Computed values

Crystal & Symmetry & Case & Theory & Remark & a-axis lattice thermal conductivity of a single 100 nm grain [W/(m·K)] & κ_L along b in a single 100 nm grain [W/(m·K)] & Lattice contribution to the thermal conductivity along c within one grain of size 100 nm [W/(m·K)] \\
\hline
barium zinc divanadate (BaZnV2O7) & P21/c, No. 14 & temperature: 300 K & r2SCAN meta-GGA & - & 1.1 & 0.71 & 0.81 \\
BaMg2F6 & P4/mmm, No. 123 & temperature: 300 K & r2SCAN meta-GGA & - & 3.4 & 3.4 & 1.6 \\
beryllium sulphide (BeS) & P42/mnm, No. 136 & temperature: 300 K & r2SCAN meta-GGA & - & 25 & 25 & 42 \\
Na2LiIrO4 & P2/m & at 600 K & r2SCAN meta-GGA & - & 1.8 & 5.5 & 1.9 \\
SrMnGe2O6 & C2/c, No. 15 & temperature: 300 K & r2SCAN+U & - & 3.1 & 2.7 & 3.7 \\
Ag2NiPdO4 & P2/m, No. 10 & temperature: 300 K & r2SCAN+U & - & 10 & 16 & 13 \\
BaMgPF & P4/nmm, No. 129 & temperature: 300 K & r2SCAN meta-GGA & - & 5.1 & 5.1 & 1.3 \\
indium tellurate (In2TeO6) & P321, No. 150 & temperature: 600 K & r2SCAN meta-GGA & - & 2.8 & 2.8 & 3.1 \\
Sr3InCrO6 & R-3c, No. 167 & temperature: 600 K & r2SCAN+U & - & 2.0 & 2.0 & 3.3 \\
CaBiO(PO4) & P-1, No. 2 & temperature: 300 K & r2SCAN meta-GGA & - & 2.1 & 1.9 & 2.2 \\
MgZnNiTi3O9 & P3, No. 143 & temperature: 300 K & r2SCAN+U & - & 4.1 & 4.1 & 3.7 \\
MgGaN & P4/nmm & at 600 K & r2SCAN meta-GGA & metallic, and in good metals electrons carry most of the heat; the lattice part leaves out scattering by electrons, so may be too high & 4.1 & 4.1 & 2.9 \\
Tm2OS2 & P21/c & at 300 K & r2SCAN meta-GGA & - & 2.2 & 2.8 & 2.6 \\
MgMn2GaO6 & P1, No. 1 & temperature: 600 K & r2SCAN+U & - & 4.1 & 4.1 & 4.2 \\
BaSr3Ge2 & Pmc21 & at 300 K & r2SCAN meta-GGA & - & 0.78 & 0.76 & 0.71 \\
Mg2PdO4 & Cmmm, No. 65 & temperature: 300 K & r2SCAN meta-GGA & - & 9.4 & 6.8 & 32 \\
Ca2PtO4 & Cmmm & at 600 K & r2SCAN meta-GGA & - & 4.5 & 4.0 & 14 \\
InGa3N4 & P3m1, No. 156 & temperature: 600 K & r2SCAN meta-GGA & - & 24 & 24 & 9.6 \\
LaGaOS2 & Pbcm, No. 57 & temperature: 600 K & r2SCAN meta-GGA & - & 1.1 & 1.2 & 1.5 \\
CuMg2V2O8 & P21/c, No. 14 & temperature: 600 K & r2SCAN meta-GGA & - & 3.1 & 3.1 & 2.6 \\
aluminium nitride (AlN) & P42/mnm, No. 136 & temperature: 600 K & r2SCAN meta-GGA & - & 39 & 39 & 62 \\
CdZnSeS & P3m1, No. 156 & temperature: 300 K & r2SCAN meta-GGA & - & 5.6 & 5.6 & 3.8 \\
Ba3Y2Cu2PtO10 & C2/m, No. 12 & temperature: 600 K & r2SCAN meta-GGA & - & 1.7 & 1.9 & 1.8 \\
Li2ThP2 & P-3m1, No. 164 & temperature: 300 K & r2SCAN meta-GGA & - & 5.2 & 5.2 & 2.0 \\